Computed values

crystal  space group  case  theory  remark  result
Rh2Nb4Ta5  C2/m, #12  -  r²SCAN  -  ω_p 4.18 eV; root-mean-square Fermi velocity 4.70 ×10⁵ m/s; resistivity–mean free path product (ρλ) 14.5 ×10⁻¹⁶ Ω m²; min. plasma freq. 3.43 eV; Drude plasma energy (maximum over directions) 4.55 eV; resistivity scaling figure of merit ρλ for the best axis 12.5 ×10⁻¹⁶ Ω m²
LaSb5O12  R-3m  O vacancy, site 18h at 0.13 0.87 0.72  r²SCAN with HSE06 band edges  further charges may be stable  300 K emission peak width (FWHM) for capture of a CBM electron by the +2 charge state 0.66 eV
P21/c La2Si2O7(011)/P21/c TaON(100) interface  -  -  r²SCAN+rVV10  -  work of separation 1.08 J m-2; minimum interfacial distance 2.06 Å; dipole-induced potential shift at the interface -2.38 eV
CuAg2F6  P21/c, #14  -  r²SCAN  -  magnetic moment at the Ag site 0.39 Bohr magnetons; magnetic moment at the Cu site 1.13 Bohr magnetons
Ru21B6Sn2  Fm-3m, #225  -  MACE-MPA-0 (machine-learned potential)  without LO-TO splitting  highest-frequency Γ mode without LO–TO splitting 409 cm⁻¹
Au2Pd9Mn  P4/mmm, #123  silver-for-gold substitution (AgAu), 1 in 4  HSE  -  substitution energy E_sub 0.03 eV
GaCuLa2  P4/mmm, #123  -  r²SCAN  -  Ga 4s electron count per atom (filled states) 1.2; centroid of the occupied Ga 4s PDOS (E_F = 0) -5.92 eV; Ga 4p electron count per atom (filled states) 1.9; centroid of the occupied Ga 4p PDOS (E_F = 0) -1.43 eV
CuK2H2F8  P21/c, #14  -  r²SCAN shifted to the HSE06 gap  -  refractive index n along [010] at λ = 589 nm 1.62; principal refractive index at 589 nm (axis nearly normal to the ab plane) 1.67; index of refraction at 589 nm along a principal axis tilted 6° from a 1.68